Simulation summary

C2/c Nb2O5(100) on F-43m BAs(110)
functional: r2SCAN+rVV10 with HSE06 band edges
valence band offset (Nb2O5 relative to BAs): -3.55 eV
conduction band offset (Nb2O5 relative to BAs): -1.20 eV

In3S4 (Cmmm, No. 65), -2% uniaxial strain parallel to [010]
functional: r2SCAN
unit cell dimension a: 7.839 Å
lattice parameter b: 10.45 Å
cell length c: 3.855 Å
theoretical density: 4.973 g cm⁻³
average distance from each atom to its closest neighbor: 2.617 Å
minimum distance from S to its nearest neighbors: 2.616 Å